Simulation summary

Tl3CrCl5 [P4/mbm] | r2SCAN+U+rVV10 | unit-cell volume: 498.8 Å³ | number of atoms in the cell: 18 | volume per atom: 27.71 Å³
tetragonal TiAlN<sub>2</sub> [I-42d, #122] | PET-OMAD-S (machine-learned potential) | unit-cell volume (Z = 4): 179.8 Å³ | volume per atom: 11.24 Å³
tetragonal ordered Ag<sub>3</sub>CrO<sub>4</sub>Br<sub>0.5</sub>Cl<sub>0.5</sub> [P4mm, #99] | DFT-LDA | unit-cell volume: 267.1 Å³ | number of atoms in the cell: 18
orthorhombic ScSbS<sub>2</sub>F<sub>2</sub> [Pmn2<sub>1</sub>, #31] | rVV10 | unit-cell volume: 246.2 Å³ | number of formula units Z: 2
tetragonal BaLa<sub>2</sub>Cu [P4mm, #99] | r2SCAN+SOC | unit-cell volume: 138.4 Å³ | number of atoms in the cell: 4
cubic SiC<sub>7</sub> [P-43m, #215] | MEAM (force field) | unit-cell volume: 47.56 Å³ | number of atoms in the cell: 8
Na2YAuCl6 [Fm-3m] | PET-OMat-S (machine-learned potential) | unit-cell volume (Z = 4): 1208 Å³ | volume per atom: 30.21 Å³
tetragonal LiAcSb<sub>2</sub>S [P4/nmm, #129] | r2SCAN+rVV10 | unit-cell volume: 255.4 Å³ | number of formula units Z: 2 | volume per atom: 25.54 Å³
Na6Pd3TeS5 [Cm] | rev-vdW-DF2 | unit-cell volume: 651.3 Å³ | number of atoms in the cell: 30 | volume per atom: 21.71 Å³
V2AlC MAX phase [P63/mmc] | DFT (PBE) | unit-cell volume: 96.02 Å³ | number of formula units Z: 2
hexagonal Nd<sub>2</sub>AuZnSi<sub>2</sub> [P-6m2, #187] | DFT (PBEsol) | unit-cell volume (6 atoms): 126.8 Å³
rhombohedral Ta<sub>5</sub>Si [R-3m, #166] | r2SCAN meta-GGA | unit-cell volume (hexagonal axes, Z = 3): 318.1 Å³
monoclinic scandium monogermanide (ScGe) [P2<sub>1</sub>/m, #11] | HSE06 hybrid DFT | unit-cell volume: 76.06 Å³ | number of atoms in the cell: 4
cubic LaYCuZn [F-43m, #216] | mBEEF | unit-cell volume: 379.6 Å³ | number of formula units Z: 4
trigonal GaAlN<sub>2</sub> [P3m1, #156] | PET-OMat-S+D3(BJ) (machine-learned potential) | unit-cell volume: 43.82 Å³ | number of formula units Z: 1
cubic Sr<sub>2</sub>NiReO<sub>6</sub> [Fm-3m, #225] | SevenNet-l3i5 (machine-learned potential) | unit-cell volume (Z = 4): 504.8 Å³ | volume per atom: 12.62 Å³
monoclinic ordered Ta<sub>0.5</sub>Nb<sub>0.5</sub>GeAs<sub>3</sub> [P2/m, #10] | r2SCAN+rVV10 | unit-cell volume: 1627 Å³ | number of atoms in the cell: 80
monoclinic C<sub>4</sub>H<sub>10</sub>N<sub>4</sub>S<sub>2</sub> [P2<sub>1</sub>/c, #14] | HSE06+D3 | unit-cell volume (40 atoms): 396.6 Å³
HfGa2 [Cmmm] | r2SCAN meta-GGA | unit-cell volume: 206.5 Å³ | number of formula units Z: 4 | volume per atom: 17.21 Å³
hexagonal B<sub>2</sub>NAs [P-6m2, #187] | DFT-LDA | unit-cell volume (4 atoms): 50.67 Å³
monoclinic ordered Cd<sub>0.3</sub>Hg<sub>0.1</sub>Zn<sub>0.6</sub>S [Pm, #6] | DFT (PBEsol) | unit-cell volume (20 atoms): 428.5 Å³ | volume per atom: 21.42 Å³
Tl2MgFeF6 [Immm] | r2SCAN+U | unit-cell volume (Z = 2): 281.6 Å³
RuPtS4 [Cmmm] | PET-OMat-S (machine-learned potential) | unit-cell volume (12 atoms): 219.0 Å³ | volume per atom: 18.25 Å³
hexagonal Ca<sub>3</sub>Rh(CN)<sub>3</sub> [P6<sub>3</sub>/m, #176] | r2SCAN meta-GGA | unit-cell volume: 321.4 Å³ | number of formula units Z: 2